lithium aluminum oxide (LiAl2O4) (#227) by r2SCAN → magnetization M 0.14 μB per atom
barium strontium platinum germanide (BaSrPtGe) (#160) by r2SCAN+rVV10 → electric field gradient V_zz at Ba -4.76 ×10²¹ V/m², electric field gradient asymmetry η at the barium nucleus 0.00, magnitude of C_Q(Ba) 27.2 MHz, highest-frequency Ba NQR line 13.6 MHz, electric field gradient V_zz at Sr 0.98 ×10²¹ V/m², electric field gradient asymmetry η at the strontium nucleus 0.00
Hf8C4ON3 (#166) by r2SCAN → ρ × λ (worst axis) 17.6 ×10⁻¹⁶ Ω m²
yttrium gold selenide (YAuSe2) (#31), at a temperature of 300 K by r2SCAN+rVV10 → phonon frequency below which 50% of the heat is carried for a grain size of 100 nm 60 cm^-1, phonon frequency below which 90% of the heat is carried for a grain size of 100 nm 129 cm^-1
magnesium zinc tungsten oxide (MgZn3W4O16) (#3) by r2SCAN shifted to the HSE06 gap → zero-frequency electronic refractive index 2.19, ε_∞ 4.79, index of refraction at 589 nm 2.25, long-wavelength birefringence 0.127, birefringence value (Δn) at λ = 589 nm 0.141, Abbe no. 26
Y2Ni2Si2C (#12) by r2SCAN → Y 4d PDOS per atom integrated over occupied states 2.2, Ni 3d PDOS per atom integrated over occupied states 8.8, barycentre of the filled part of the Ni 3d band referenced to the Fermi energy -2.77 eV, Si 3p PDOS per atom integrated over occupied states 3.0, barycentre of the filled part of the Si 3p band referenced to the Fermi energy -3.36 eV, C 2p PDOS per atom integrated over occupied states 3.3
calcite-type indium orthoborate, +2% strain along [1-100], no Poisson relaxation by r2SCAN → orientationally averaged effective hole mass (harmonic average) 1.560 mₑ, strain energy E_s 3.840 meV atom⁻¹, tension-positive uniaxial stress 6.338 GPa
Zr2(PO4)2(SO4) (zirconium phosphate sulfate) (#9) by r2SCAN → bulk/shear modulus ratio 2.34, longitudinal sound velocity v_L 6.32 km/s, v_t 3.30 km/s, average sound velocity 3.69 km/s, characteristic Debye temperature Θ 441 K, theoretical minimum κ_L 1.2 W m-1 K-1
BaZrSi2O7 (#14), at a temperature of 600 K by r2SCAN → frequency ω at which the normalized cumulative κ_L reaches 50% 48 cm^-1, frequency ω at which the normalized cumulative κ_L reaches 90% 203 cm^-1
titanium iron palladium antimonide (Ti2FePdSb2) (#122) by r2SCAN → energy above the convex hull 0.0 meV atom⁻¹, energy of cohesion 4.45 eV atom⁻¹, ρ 7.57 g/cm^3, formation energy with SOC -0.579 eV atom⁻¹
La-Ga compound La5Ga2 (#72) by r2SCAN → CIELAB lightness L* 85, color coordinate a* -1, CIELAB yellow-blue coordinate b* 1, C* value in CIELAB color space 2
orthorhombic BVO, Ni-for-vanadium substitution (Ni_V) by HSE06 (remark: further charges may be stable) → (−2/+2) defect level above the top of the valence band 1.07 eV, (−2/+2) defect level below the bottom of the conduction band 2.66 eV, (−3/−2) defect level above the top of the valence band 1.56 eV, (−3/−2) defect level below the bottom of the conduction band 2.17 eV